Electrons in LaTiSbO6 (P312) was studied in r2SCAN + spin-orbit coupling, where its thermopower at 600 K for a doping level of 1e+18 cm⁻³ equals -623 uV/K, its thermopower at 600 K for a doping level of 1e+19 cm⁻³ equals -426 uV/K, its thermopower at 600 K for a doping level of 1e+20 cm⁻³ equals -235 uV/K and its thermopower at 600 K for a doping level of 1e+21 cm⁻³ equals -80 uV/K.
Within r2SCAN+rVV10, TmSI (Pmmn) is found to have an in-plane me* of 0.63 m_e, an electron density-of-states effective mass of 1.1 m_e, a Nc at 300 K of 2.7e+19 cm^-3, a CB1–CB2 separation of 0.23 eV, a valence-band hole effective mass of 0.77 m_e and an in-plane hole effective mass of 0.73 m_e.
Within r2SCAN, Y3Rh7As4 (C2/m) is found to have a shear modulus of 73.3 GPa, a Young modulus of 191 GPa, a Poisson's ratio (μ) of 0.30, a mass per unit volume of 9.08 g/cm^3, an inverse volume compressibility of 163 GPa and a universal elastic anisotropy index of 0.18.
Within r2SCAN, Sr₁₁Ge₄N₆ (P4/nbm) is found to have a computed direct band gap deformation potential ∂Eg,dir/∂ln V of 1.70 eV and an inverse volume compressibility of 46.7 GPa.
VTeS (P3m1) was studied in r2SCAN+rVV10, where its formation enthalpy equals -0.76 eV/atom.
NiAsO2 (P1) was studied in r2SCAN+U, where its second-order elastic constant C44 equals 49.4 GPa, its second-order elastic constant C55 equals 38.5 GPa, its second-order elastic constant C66 equals 27.8 GPa, its second-order elastic constant C14 equals -0.6 GPa, its second-order elastic constant C15 equals 23.7 GPa and its second-order elastic constant C16 equals -5.7 GPa.
Within HSE06, Co₄NbSc (F-43m) ((110) in-plane biaxial strain of +2%) (remark: without LO-TO splitting) is found to have a highest-frequency Γ mode without LO–TO splitting of 337 cm⁻¹.
AlCa₂SbO₆ (P2₁/c) was studied in r2SCAN, where its conduction-band effective mass equals 0.53 m_e.
Within r2SCAN+rVV10, a neutral Bi monovacancy in potassium bismuth sulfide (KBiS₂) (R-3m) is found to have a total magnetic moment change ΔM upon vacancy formation of 1 μ_B.
Zr₃Te₂ (I4/mmm) was studied in optB86b-vdW, where its formation enthalpy equals -0.74 eV/atom.
Within r2SCAN, the (001) surface plane of FeTaAs (Pnma) (Fe termination above As) is found to have a workfunction of 4.09 eV.
Within PBEsol, CoSc₄Ge₈ (Pmm2) is found to have a bulk modulus K of 94 GPa.
Within r2SCAN+rVV10, NdCsTe₂ (R-3m) is found to have an average atomic basin volume of cesium from Bader analysis of 40.5 Å^3, an average atomic basin volume of neodymium from Bader analysis of 21.8 Å^3 and an average atomic basin volume of tellurium from Bader analysis of 51.0 Å^3.
Within r2SCAN+rVV10, the Ti₃Al(0001)/CaZn₂As₂(0001) interface (remark: this method failed a lab check: work of separation) is found to have an ideal work of separation of 2.19 J/m^2.
Within r2SCAN, Sc5CoCu4 (P4/mmm) is found to have a maximum spin moment within an atomic sphere of 1.33 μ_B.
GaAu₂ (P2₁/m) was studied in r2SCAN, where its second-order elastic constant C46 equals 1.8 GPa.